DFT results

| Formula | Symmetry | Case | Method | Remark | Result |
|---|---|---|---|---|---|
| CuAuGa2O4 | P-6m2 | Si on Ga's site, in the growth that favours it most | r2SCAN with HSE06 band edges | further charges may be stable | E_form at the VBM (q = +1) 1.11 eV; E_form at the VBM (q = 0) 2.55 eV |
| Ga2GeMgN4 | I-42m | Li_Mg center, under the most favorable growth conditions for the defect | r2SCAN with HSE06 band edges | further charges may be stable | E_form at the VBM (q = 0) 2.58 eV; E_form at the VBM (q = -1) 3.48 eV |
| CuLaOS | P4/nmm | Pr_La center, under the most favorable growth conditions for the defect | r2SCAN with HSE06 band edges | - | E_form at the VBM (q = 0) 0.00 eV |
| monoclinic AlGaO3 | - | V_Al center, under the most favorable growth conditions for the defect | r2SCAN with HSE06 band edges | - | E_form at the VBM (q = +1) 5.70 eV; E_form at the VBM (q = -2) 9.54 eV; E_form at the VBM (q = -3) 12.31 eV |
| paralaurionite (ClHOPb) | - | V_O center, under the most favorable growth conditions for the defect | r2SCAN+rVV10 with HSE06 band edges | further charges may be stable | E_form at the VBM (q = +2) -1.36 eV; E_form at the VBM (q = 0) 1.72 eV |
| CdMg2S2Se | Cmc21 | V_S center, under the most favorable growth conditions for the defect | r2SCAN+rVV10 with HSE06 band edges | further charges may be stable | E_form at the VBM (q = +2) -1.26 eV; E_form at the VBM (q = +1) 0.60 eV; E_form at the VBM (q = 0) 2.06 eV |
| CuHg2InS4 | Pmn21 | Mg on Cu's site, in the growth that favours it most | r2SCAN with HSE06 band edges | - | E_form at the VBM (q = +1) -0.52 eV; E_form at the VBM (q = 0) 0.20 eV |
| RbIn5S8 | C2/m | interstitial In, in the growth that favours it most | r2SCAN with HSE06 band edges | further charges may be stable | E_form at the VBM (q = +3) -3.38 eV; E_form at the VBM (q = +2) -1.71 eV; E_form at the VBM (q = +1) -0.04 eV |
| BiO4Sc | Cmmm | Zr_Sc center, in equilibrium with the competing phases the host would decompose into | r2SCAN with HSE06 band edges | further charges may be stable | E_form at the VBM (q = +1) -1.50 eV |
| MgGeAs2 | I-42d | As on Ge's site, in the growth that favours it most | r2SCAN with HSE06 band edges | - | E_form at the VBM (q = +1) 0.29 eV; E_form at the VBM (q = 0) 1.26 eV; E_form at the VBM (q = -1) 2.64 eV |
| BaLa2ZnO5 | I4/mcm | Eu on La's site, in the growth that favours it most | r2SCAN with HSE06 band edges | - | E_form at the VBM (q = +1) 0.22 eV; E_form at the VBM (q = 0) 0.12 eV; E_form at the VBM (q = -1) 2.85 eV |
| AsB2P | P-4m2 | P_i center, under the most favorable growth conditions for the defect | r2SCAN with HSE06 band edges | - | E_form at the VBM (q = 0) 7.13 eV; E_form at the VBM (q = -1) 8.08 eV |
| stannite-type CuInS4Zn2 | - | Mg_In center, under the most favorable growth conditions for the defect | r2SCAN with HSE06 band edges | further charges may be stable | E_form at the VBM (q = 0) 0.89 eV; E_form at the VBM (q = -1) 1.25 eV |
| double perovskite Ba2MoO6Zn | - | V_O center, under the most favorable growth conditions for the defect | r2SCAN with HSE06 band edges | further charges may be stable | E_form at the VBM (q = +2) -4.92 eV; E_form at the VBM (q = +1) -2.15 eV |
| 8H-SiC | P63mc | Al on Si's site, site 2b at 1/3 2/3 0.75, in the growth that favours it most | r2SCAN with HSE06 band edges | further charges may be stable | E_form at the VBM (q = -1) 2.18 eV |
| GaPS3Se | P1 | H_i center, under the most favorable growth conditions for the defect | r2SCAN with HSE06 band edges | further charges may be stable | E_form at the VBM (q = +1) 0.01 eV; E_form at the VBM (q = 0) 1.84 eV; E_form at the VBM (q = -1) 3.58 eV |